{"formula": "trigonal NaCu₃Se₂", "sg": "P3̄m1, no. 164", "xc": "PBEsol", "conventional cell volume (Z = 1) [Å³]": 131.2}
{"formula": "orthorhombic TiNiGe", "sg": "Pnma, no. 62", "xc": "PET-OMat-S (machine-learned potential)", "conventional cell volume (12 atoms) [Å³]": 168.0, "volume per atom [Å³]": 14.00}